HfSn4Se10 (space group P-3m1) was studied in r2SCAN+D3(BJ), where its average volume per atom equals 26.1 Å^3/atom.

Within DFT (r2SCAN), Ta2Rh2GaSb (space group I-42d) (remark: signs depend on the cell's orientation) is found to have a piezoelectric strain coefficient d14 of 3.5 pC/N and a piezoelectric strain coefficient d36 of 3.9 pC/N.

ordered BaTe0.25Se0.75 (space group Pmmm) was studied in r2SCAN+rVV10 shifted to the HSE06 gap, where its long-wavelength index of refraction equals 2.23, its clamped-ion dielectric permittivity ε(∞) equals 4.99, its refractive index at a wavelength of 589 nm equals 2.39, its optical anisotropy Δn in the long-wavelength limit equals 0.002, its double refraction for 589 nm light equals 0.007 and its photon energy hν at the 1 per micron onset of direct absorption equals 2.80 eV.

In3AlSbAs3 (space group Cm) was studied in DFT-PBEsol, where its average volume per atom equals 28.2 Å^3/atom.

AgBSe2 (space group C2/c) was studied in r2SCAN+rVV10, where its electric field gradient V_zz at Se equals -19.5 ×10²¹ V/m² and its electric field gradient asymmetry η at the selenium nucleus equals 0.57.

Within DFT (r2SCAN), EuZn2PN4 (space group I-42m) is found to have a magnetization M of 0.75 Bohr magnetons per atom.

Pd7In (space group I4/mmm) (pressure: 7.5 GPa) was studied in DFT (r2SCAN), where its average volume per atom equals 14.9 Å^3/atom.

Within DFT (r2SCAN), CaLa3Ag4 (space group P4/mmm) is found to have a modulus of rigidity (G) of 18.9 GPa, an elastic modulus of 50.4 GPa, a Poisson ratio of 0.34, a density of 6.81 g/cm3, a hydrostatic bulk modulus of 51.5 GPa and a universal elastic anisotropy (A_U) of 0.20.

Fe7Ga (space group Fm-3m) was studied in r2SCAN+rVV10, where its average volume per atom equals 12.0 Å^3/atom.

NbWMoCr (space group F-43m) was studied in DFT (r2SCAN), where its average Bader volume of Nb equals 14.0 Å³, its average Bader volume of W equals 18.2 Å³, its average Bader volume of Mo equals 16.3 Å³ and its average Bader volume of Cr equals 12.2 Å³.

Within hybrid DFT (HSE06), KAlSe2 (space group I-42d) is found to have an average volume per atom of 29.1 Å^3/atom.

MgCrSi4O10 (space group P4/ncc) was studied in r2SCAN+U, where its average volume per atom equals 12.1 Å^3/atom.

hcp Ar was studied in rVV10, where its m_e* equals 0.54 m0. In experiments on Ar (solid, Fm-3m), the electron mass is 0.5 m_e (from Wannier series of Xe impurity, impurity exciton spectra).

LiSi2B (space group P42/nmc) was studied in DFT (r2SCAN), where its root-mean-square displacement of Li along one axis at 298 K equals 0.122 Å, its root-mean-square displacement of Si along one axis at 298 K equals 0.066 Å and its root-mean-square displacement of B along one axis at 298 K equals 0.070 Å.

Within hybrid DFT (HSE06), Cl_{O}–Nb_{Zr} in baddeleyite (ZrO2) is found to have a (+2/+4) transition level above the valence band of 0.41 eV, a (+2/+4) transition level below the conduction band of 4.80 eV, a (+1/+2) double donor level above the valence band of 3.40 eV, a (+1/+2) double donor level below the conduction band of 1.81 eV, a (0/+1) donor level above the valence band of 3.93 eV and a (0/+1) donor level below the conduction band of 1.28 eV.

Within r2SCAN+rVV10 with HSE06 band edges, H_{i} in Sr3Al2As4 (space group C2/c) (growth conditions most conducive to defect formation) is found to have an E_form (E_F at midgap) of 0.77 eV.

BaCa2S3 (space group Immm) was studied in HSEsol (remark: without LO-TO splitting), where its highest phonon wavenumber at q = 0 (without LO–TO splitting) equals 259 1/cm.

Within DFT (r2SCAN), Ti3Ir3Ge2Si (space group P-62m) is found to have an average net Bader charge per Ti atom of 1.49 e, an average net Bader charge per Ir atom of -1.37 e, an average net Bader charge per Ge atom of -0.57 e and an average net Bader charge per Si atom of 0.78 e.

Within DFT-PBEsol, ScCuSe2 (space group Pnma) is found to have a bulk modulus of 68 GPa.

Sc5Zr (space group Amm2) was studied in DFT (r2SCAN) (remark: metallic, and in good metals electrons carry most of the heat), where its Pugh's ratio B/G equals 1.70, its longitudinal wave velocity equals 5.55 km/s, its transverse sound velocity equals 3.19 km/s, its average acoustic velocity equals 3.54 km/s, its Debye characteristic temperature equals 363 K and its minimum lattice thermal conductivity κ_min equals 0.79 W/m-K.

Within DFT (r2SCAN), LiSc3Pa3S8 (space group R-3m) is found to have a product of resistivity and electron mean free path along the least favourable axis of 35.4 ×10⁻¹⁶ Ω m² and a degree of transport spin polarisation of -30 %.

Within DFT (r2SCAN), Sr2BiInO6 (space group P21/c) (calculated at 300 K) is found to have a median mean free path of heat carriers of 30 nm, a median v_g of heat-carrying phonons of 2.8 km/s and a thermal-conductivity-weighted median phonon lifetime of 11 ps.

TlZnSnBr5 (space group C2/c) was studied in r2SCAN+rVV10, where its ΔE_f equals -0.89 eV atom⁻¹.

Pt2AuCu (space group P4/mmm) (lattice fixed to that of Ni2AuCu) was studied in DFT-PBEsol, where its minimum optical phonon frequency ω_min at the Γ point (imaginary modes negative) equals 156.6 1/cm.